| crystal | symmetry | system | experiment | functional | remark | result |
|---|---|---|---|---|---|---|
| Ni(001) on top of SiC(110) (zinc blende type) | - | - | Ni on SiC: work of adhesion = 2.033 J/m² (ceramic, 1773 K, liquid metal with 33.3 at% Si, reaction-bonded SiC, sessile drop contact angle) | r2SCAN+rVV10 | this method failed its lab check | ideal work of separation (W_sep) 3.91 J/m^2; W_ad (capped at 2γ_metal) 3.91 J/m^2; θ_c 70 ° |
| Ru3Mo4 | I4/mmm | in the unit cell of W3Mo4 | - | optPBE-vdW | - | theoretical E_gap 0.00 eV |
| Y3Sb2Se | Immm | - | - | r2SCAN+rVV10 | metallic, and in good metals electrons carry most of the heat | Pugh's ratio B/G 1.60; compressional wave velocity 4.70 km/s; shear wave velocity 2.74 km/s; Debye velocity 3.04 km/s; Debye temperature 300 K; minimum lattice thermal conductivity 0.62 W/m·K |
| Ag4P2S7 | C2/c | - | - | DFT (r2SCAN) | - | static k value 9.8 |
| SrCaN2H | P-1 | - | - | DFT (PBEsol) | - | polycrystalline P-wave velocity 4.745 km/s; polycrystalline shear wave velocity 2.623 km/s; θ_D^el 347.2 K |
| HfRh4Si2 | Pnma | - | - | DFT (r2SCAN) | - | maximum ρλ over the transport axes 66.0 ×10⁻¹⁶ Ω m² |
| AlSnTaO6 | P-31c | - | - | hybrid DFT (HSE06) | - | theoretical E_g^dir 4.68 eV; theoretical E_gap with SO coupling 4.37 eV; theoretical direct band gap with SOC 4.68 eV |
| RbAgHfF6 | P312 | on the lattice of KAgHfF6 | - | DFT (r2SCAN) | - | theoretical minimum vertical band gap 3.797 eV |
| Mn2TaSe6 | C2/m | - | - | r2SCAN+rVV10 | - | bulk modulus B_0 36 GPa |
| TiNb5 | Cmmm | at 10 GPa | - | r2SCAN+SOC | - | N(E) within ~0.2 eV of E_F 1.400 states/eV per atom |
| Ca5PbBr12 | C2/m | - | - | r2SCAN+rVV10 shifted to the HSE06 gap | - | long-wavelength limit of the optical refractive index n_∞ 1.86; ion-clamped dielectric constant 3.44; 589 nm refractive index 1.90; birefringence in the long-wavelength limit 0.047; refractive-index anisotropy at 589 nm 0.051; ν_d 27 |
| Li4GaOsO6 | C2 | - | - | r2SCAN shifted to the HSE06 gap | - | refractive index along c* at a wavelength of 589 nm 2.05; refractive index at 589 nm in a direction 24° from the b axis 2.19; refractive index at 589 nm in a direction 24° from the a axis 2.31 |
| Na4TiO4 | P-1 | - | - | hybrid DFT (HSE06) | - | theoretical E_gap 4.95 eV |
| Ti2Ni4Cu3 | P-3m1 | - | - | DFT (r2SCAN) | - | optical dielectric constant (real part, 633 nm) 2.6; imaginary permittivity ε″ at 633 nm 25 |
| ScZrInAl | P4mm | - | - | DFT (r2SCAN) | - | V/N 20.6 Å^3/atom |
| CrUSe4 | P2/m | - | - | r2SCAN+rVV10 shifted to the HSE06 gap | - | long-wavelength limit of the optical refractive index n_∞ 3.04; ion-clamped dielectric constant 9.25; 589 nm refractive index 3.72; birefringence in the long-wavelength limit 0.543; refractive-index anisotropy at 589 nm 0.984; photon energy hν at the 1 per micron onset of direct absorption 1.70 eV |
| In4Ga2P3As3 | P3m1 | - | - | hybrid DFT (HSE06) | - | theoretical E_gap 0.77 eV |
| Zr2RuPt5 | Pbam | - | - | DFT (r2SCAN) | - | 400–700 nm absorption cross section per volume of a sphere in water in the small-particle limit 7.1 μm²/μm³; 700–1350 nm absorption cross section per volume of a sphere in water in the small-particle limit 4.0 μm²/μm³ |
| cubic Sc4C3(100)/triclinic HfZrO4(001) [baddeleyite (001)] | - | - | - | r2SCAN+rVV10 | - | d_min (film–substrate) 1.99 Å |
| Ga6SnTe10 | C2 | - | - | r2SCAN+rVV10 | - | V/N 31.7 Å^3/atom |
| C-type Y2O3 | - | (H_i + Hf_Y) complex | - | hybrid DFT (HSE06) | shallow levels aren't counted | highest stable q 2 e; lower limit of the stable charge-state range -1 e |
| Ni19OsO20 | P-1 | - | - | r2SCAN+U | - | maximum atomic magnetic moment μ_max 1.66 μ_B; magnetisation μ_0M 0.03 T; magnitude of the spin polarization at the Fermi level 48 %; energetic preference for ferromagnetism over the lowest-lying alternative ordering -86 meV per magnetic atom |
| KFeS2 | C2/c | at 300 K | - | DFT (r2SCAN) | - | median mean free path of heat-carrying phonons 4.5 nm; median group velocity v_g of the heat carriers 2.3 km/s; median heat-carrier lifetime 1.8 ps |
| Ba2Au3Si | Pmm2 | - | - | DFT (r2SCAN) | - | lightness (L*) 75; CIELAB a* 4; b* 8; chroma (C*_ab) 9 |
| CoSnO3 | R-3 | under uniaxial strain of -3% in the [0001] direction | - | HSEsol | - | theoretical E_gap 2.49 eV |
| ScMgNiPt | F-43m | - | - | DFT (r2SCAN) | - | average net Bader charge per Sc atom 1.61 e; average net Bader charge per Mg atom 1.59 e; average net Bader charge per Ni atom -0.93 e; average net Bader charge per Pt atom -2.27 e |
| orthorhombic ZnSiN2 | Pna2_1 | electron self-trapping | - | DFT (r2SCAN) | no self-trapped carrier was found | E_trap 0.00 eV |
| SnPb2SiO8 | C2/m | in the unit cell of SnGe2SiO8 | - | M05-2X | - | theoretical E_gap 7.37 eV |
| Ti2SnP | R3m | - | - | DFT (r2SCAN) | - | EFG V_zz (Sn) -24.7 ×10²¹ V/m²; η of the EFG at Sn 0.00; EFG V_zz (P) 0.35 ×10²¹ V/m²; η of the EFG at P 0.00 |
| Y4Ga5Ge2 | P2/m | - | - | DFT (r2SCAN) | - | number of electrons in occupied 4d states per Y atom 2.1; band center ε_4d − E_F of occupied Y states -2.07 eV; number of electrons in occupied 4s states per Ga atom 1.1; band center ε_4s − E_F of occupied Ga states -6.21 eV; number of electrons in occupied 4p states per Ga atom 2.2; band center ε_4p − E_F of occupied Ga states -2.63 eV |
| MgRuTe | F-43m | - | - | DFT (PBEsol) | - | N(E) within ~0.2 eV of E_F 1.005 states/eV per atom; avg. Fermi velocity v_F 4.209 10⁵ m/s; VRH shear modulus G 22.25 GPa; Hill-averaged Young's modulus 62.34 GPa; elastic modulus C11 138.7 GPa; elastic modulus C12 87.80 GPa |
| Mn3OF8 | P-1 | - | - | hybrid DFT (HSE06) | - | theoretical E_gap 1.96 eV |